Simulation summary

Formula	Symmetry	Case	Theory	Remark	Result
FePd3	P6_3/mmc, #194	-	r2SCAN	-	average QTAIM charge of Fe 0.85 e; average QTAIM charge of Pd -0.28 e
Mn3Pt5	Cmmm, #65	-	r2SCAN	-	D(EF) with spin-orbit interaction 0.44 per eV per atom; binding energy per atom relative to free atoms (SOC included) 5.05 eV/atom
Ni2VBO6	Pnma, #62	-	r²SCAN+U	-	per-atom electron population of the occupied Ni(3d) states 8.2; Ni 3d-band center vs. VBM (occupied states) -2.54 eV; per-atom electron population of the occupied V(3d) states 2.9; V 3d-band center vs. VBM (occupied states) -3.83 eV; per-atom electron population of the occupied B(2p) states 0.9; B 2p-band center vs. VBM (occupied states) -5.61 eV
PdPtTeO6	P-31c	-	r²SCAN shifted to the HSE06 gap	-	no(589 nm) 2.73; index of refraction along c at a wavelength of 589 nm 2.64
ScPd4Au3	I4/mmm, #139	-	r2SCAN	-	G 47.1 GPa; E 129 GPa; Poisson's ratio 0.37; density 13.5 g/cm^3; bulk modulus (K) 160 GPa; universal anisotropy 1.1
CaLa3	P-6m2, #187	on the lattice of CaY3	r2SCAN	-	mean nearest-neighbour (NN) spacing 3.622 Å; average of the 12 shortest interatomic distances from the La site 3.672 Å
FeAmTeO6	P-31c, #163	-	r²SCAN+U	-	energy above the hull (EAH) 0.0 meV/atom; density 7.35 g/cm^3; SOC-corrected formation energy -2.018 eV/atom
GaN channel with an amorphous Si0.7Ca0.3O1.03N0.44 dielectric	-	-	r²SCAN with hybrid band edges	a learned potential made the glass	valence-edge offset (barrier for holes) 0.478 eV
Zr2VPd4As4	Pm, #6	-	r2SCAN	-	density of electronic states at εF 0.33 per eV per atom
Zn5Te4S	Imm2, #44	substitutional iron impurity at the zinc site, site 2a at 0 0 0, in the growth that favours it most	r²SCAN+rVV10 with HSE06 band edges	-	energy of defect formation with the Fermi level at the gap centre 0.20 eV
Ca5Ge2P6	Pbam, #55	-	r²SCAN shifted to the HSE06 gap	-	calculated absorption onset relative to the band gap 0.37 eV; direct absorption onset at α = 10 μm⁻¹ 2.18 eV; α_dir(589 nm) 8.6 per μm; maximum theoretical PV efficiency for a 0.5-micrometer-thick absorber (direct absorption only) 10.5 %
MnB2O4	C2/c	-	r²SCAN+U	-	single-crystal elastic constant C46 -38.4 GPa
Ca3Ce2TiAs6	C2/m, #12	-	r2SCAN	-	average QTAIM charge of Ca 1.43 e; average QTAIM charge of Ce 1.64 e; average QTAIM charge of Ti 1.60 e; average QTAIM charge of As -1.53 e
TiIr2.25Pt0.75	Pm-3m, #221	randomly mixed alloy	r2SCAN	-	E_mix -17.4 meV/atom; interaction parameter Ω -0.123 eV per shared site; density 18.04 g/cm^3; relative excess volume V^E/V_Vegard -0.3 %
BaGaAlO4	C2, #5	-	r2SCAN	-	G 38.8 GPa; E 99.8 GPa; Poisson's ratio 0.29; density 4.60 g/cm^3; bulk modulus (K) 77.5 GPa; universal anisotropy 0.44
Rb2Rh2US6	C2/m, #12	-	r2SCAN	-	energy above the hull (EAH) 13 meV/atom; E_coh 4.44 eV/atom; density 5.02 g/cm^3; SOC-corrected formation energy -1.210 eV/atom